First-principles data

## Ga7AlS8 [No. 156]
HSE06+D3(BJ) results
conventional cell volume (16 atoms): 333.4 Å³

## Ag2CdGeS2Te2 [No. 5]
MACE-MPA-0 (machine-learned potential) results
unit cell volume: 452.3 Å³
number of formula units Z: 2
volume per atom: 28.27 Å³

## BiRuO3 [No. 161]
DFT (PBEsol) results
volume of the unit cell (hexagonal axes): 353.6 Å³
number of formula units Z: 6

## AuPdSn [F-43m]
r2SCAN meta-GGA results
unit cell volume: 251.0 Å³
number of atoms in the cell: 12
volume per atom: 20.91 Å³

## B2 NiMn [Pm-3m]
DFT (PBEsol) results
volume of the unit cell (2 atoms): 23.63 Å³

## In2GaAsP2 [I-4m2]
r²SCAN-L results
cell volume (12 atoms): 297.7 Å³

## Li2MoO4 (lithium molybdate) [No. 4]
DFT (PBE) results
volume of the conventional unit cell: 269.5 Å³
number of atoms in the cell: 14

## Sr2GaN [No. 62]
HSE06 hybrid DFT results
volume of the conventional unit cell: 392.3 Å³
number of formula units Z: 4

## Y3ThN4 [Cmmm]
r2SCAN meta-GGA results
conventional cell volume: 246.2 Å³
number of formula units Z: 2

## Al3In2N2Sb3 [Cm]
PET-OMat-S (machine-learned potential) results
cell volume: 460.9 Å³
number of atoms in the cell: 20

## Ba3NiO4 [No. 167]
r2SCAN meta-GGA results
unit cell volume (hexagonal axes): 884.6 Å³
number of atoms in the cell: 48
volume per atom: 18.43 Å³

## ZnAl2O4 spinel [Fd-3m]
DFT (PBEsol) results
volume of the unit cell (56 atoms): 529.6 Å³